crystal & symmetry & functional & conventional cell volume [Å³] & number of atoms in the cell & volume per atom [Å³] \\
\hline
Cu$_2$Se$_3$Si & Imm2 & r²SCAN+D3(BJ)+SOC & 244.1 & 12 & 20.34 \\